Computed values

Task: estimate the DFT (PBEsol) result for a neutral Sn-on-Zn antisite in Ca2ZnSn (space group P4/mmm) (32-atom cell, from the pure elements).
Answer: formation energy -0.61 eV

Q: What does DFT (PBEsol) give for a neutral Y monovacancy (14-fold site) in tetragonal Y₃NbRu₄ (space group P4/mmm) (32-atom supercell, referenced to the pure elements)?
A: The formation energy is 4.49 eV.

Q: What does r2SCAN+U give for a neutral O monovacancy in cubic MgNi₃O₄ (space group Pm3̄m) (O-rich)?
A: The formation energy is 4.61 eV.

Q: What does rVV10 give for a neutral Se monovacancy (next to 1 Sn and 2 Ti) in monoclinic TiSn₂PtSe₈ (space group P2/m) (24-atom supercell, referenced to the pure elements)?
A: The formation energy is 1.15 eV.

Task: estimate the PET-MAD-S 1.6 (machine-learned potential) result for a neutral vanadium-on-Ta antisite (site 1 of 3) in hexagonal Ta₄NbVN₆ (space group P6̄) (36-atom supercell, referenced to the pure elements).
Answer: formation energy 0.21 eV

Task: estimate the vdW-DF-cx result for a neutral Ca-on-Sc antisite in tetragonal CaScPt₂Al (space group I4̄m2) (45-atom supercell, referenced to the pure elements) (remark: doubtful: it includes the strain energy of another functional's geometry).
Answer: formation energy 1.17 eV

Task: estimate the DFT (r2SCAN) result for a neutral Ca monovacancy in γ-dicalcium silicate (space group Pnma) (lattice site 4a (0 0 0), μ_Ca at the Ca-rich limit).
Answer: formation energy 10.01 eV

Task: estimate the DFT (r2SCAN) result for a neutral Al monovacancy (site 1 of 3) in orthorhombic PtAgCuAl₃ (space group Pmm2) (24-atom supercell, referenced to the pure elements) (remark: doubtful).
Answer: formation energy 2.44 eV